Simulation summary

compound & symmetry & theory & remark & result \\
\hline
NiIrTe$_{6}$ & R$\bar{3}$ & DFT (r2SCAN) & - & mean atomic volume 24.6 Å3/atom \\
TaNi$_{12}$Ge$_{3}$ & P4/mmm & DFT (r2SCAN) & metallic, and in good metals electrons carry most of the heat & K/G 2.16; longitudinal wave speed c$_{L}$ 5.91 km/s; shear wave velocity 3.16 km/s; average sound velocity 3.53 km/s; characteristic Debye temperature Θ 469 K; minimum lattice thermal conductivity 1.4 W m-1 K-1 \\
C$_{7}$H$_{7}$N$_{3}$ & Pca2$_{1}$ & r2SCAN+rVV10 & - & C 2p orbital occupancy per atom 2.7; occupied C 2p band center relative to the valence band maximum -5.73 eV; H 1s orbital occupancy per atom 0.6; occupied H 1s band center relative to the valence band maximum -7.31 eV; N 2p orbital occupancy per atom 3.9; occupied N 2p band center relative to the valence band maximum -5.42 eV \\
SrCdCu$_{4}$O$_{6}$ & Pmm2 & MACE-MPA-0 (machine-learned potential) & - & G$_{VRH}$ 26.65 GPa; polycrystalline Young's modulus (Hill) 71.21 GPa; highest Γ-point phonon frequency of the simulation cell 549.3 cm⁻¹; isotropic Poisson ratio (VRH) 0.336; longitudinal sound velocity v$_{l}$ (polycrystalline) 4.312 km/s; transverse wave speed c$_{T}$ in a polycrystalline solid 2.143 km/s \\